Ca2Ga(CN2)2N (#11)
functional: r²SCAN
volume: 13.9 Å³ per atom

Fm-3m Ag(100) on R-3m CdCN2(01-12)
functional: r2SCAN+rVV10
remark: this method failed a lab check: work of separation
work of separation: 0.81 J/m²

Sr(AsF6)F (#2), n-type conduction
functional: HSE06 with spin–orbit coupling
highest power factor over relaxation time (300 K): 3.9 ×10¹⁰ W/(m K² s)
highest power factor over relaxation time (600 K): 10 ×10¹⁰ W/(m K² s)
highest power factor over relaxation time (900 K): 16 ×10¹⁰ W/(m K² s)

NiRh5Al4 (#123)
functional: r²SCAN
plasma frequency: 3.81 eV
rms Fermi velocity: 4.85 ×10⁵ m/s
resistivity times mean free path: 20.7 ×10⁻¹⁶ Ω m²
lowest plasma frequency: 3.30 eV
highest plasma frequency: 4.04 eV
resistivity times mean free path along best axis: 17.3 ×10⁻¹⁶ Ω m²

Sc5IrBi2 (Pnma)
functional: r²SCAN
states at Fermi level with spin-orbit coupling: 0.64 per eV per atom

Zr3CuS (#63)
functional: r²SCAN
reflectance (450 nm): 46 %
reflectance (550 nm): 52 %
reflectance (633 nm): 53 %
reflectance (650 nm): 54 %

Y3Pd2Cd (P4/mmm)
functional: RPA@r2SCAN
energy of formation: -0.73 eV per atom

Fe2Ga3 (#164)
functional: r²SCAN
states at the Fermi level per eV per atom of its element (Fe 3d): 0.44
states at the Fermi level per eV per atom of its element (Ga 4s): 0.022
states at the Fermi level per eV per atom of its element (Ga 4p): 0.17